Formula, Symmetry, Case, Theory, Surface formation energy [J m⁻²]
TiRhPt6BeSi, I4mm, (001) surface, r²SCAN, 1.78